CoCrTe4 in P2/m / r²SCAN+rVV10 / single-layer total magnetization: 2.84 μB per formula unit / layer height h from lowest to highest nucleus: 3.29 Å / repeat distance per layer in the bulk: 5.79 Å / distance of closest approach between atoms of different layers: 3.61 Å